Au2InGe (R-3m); r2SCAN; reflectivity (450 nm) 81 %; reflectivity (550 nm) 82 %; reflectivity (633 nm) 80 %; reflectivity (650 nm) 81 %
Pd8SnSb2 (C2/m); r2SCAN; reflectivity (450 nm) 50 %; reflectivity (550 nm) 57 %; reflectivity (633 nm) 59 %; reflectivity (650 nm) 59 %